Rb2MoH4Br2 [I4/mmm] was studied in PBEsol (remark: another spin order may be lower), where its total magnetic moment equals 2.00 μB per formula unit.

Within r2SCAN, TiTa4W3 [P4/mmm] is found to have a total magnetic moment of 0.00 μB per formula unit.

Within r2SCAN, PrAcO2Te [Cmcm] (remark: 4f moments left out) is found to have a total magnetic moment of 0.00 μB per formula unit.

Zr2TiAuN [P4/mmm] was studied in PBEsol (remark: other calculations of this phase find no net moment), where its total magnetic moment equals 0.66 μB per formula unit.

BeSiAs2 [P-4m2] was studied in r2SCAN+rVV10, where its total magnetic moment equals 0.00 μB per formula unit.

Ru4B5 [P6_3/mmc] was studied in r2SCAN, where its total magnetic moment equals 0.00 μB per formula unit.

Within PBEsol, Fe2PtNi [Pmmm] is found to have a total magnetic moment of 6.43 μB per formula unit.

Within r2SCAN+rVV10, CsAlS3 [P21/c] is found to have a total magnetic moment of 0.00 μB per formula unit.

KNaGa2Te4 [C2/c] was studied in r2SCAN+rVV10, where its total magnetic moment equals 0.00 μB per formula unit.

Mn2FePtNi6Pd2 [P1] was studied in r2SCAN (remark: another spin order may be lower), where its total magnetic moment equals 16.02 μB per formula unit.

Within HSEsol, NiPO3 [C2/m] (remark: not the ground state) is found to have a total magnetic moment of 2.0 μB per formula unit.

Within GAM, Mn2HfZr2S8 [C2/m] (remark: another spin order may be lower) is found to have a total magnetic moment of 10.00 μB per formula unit.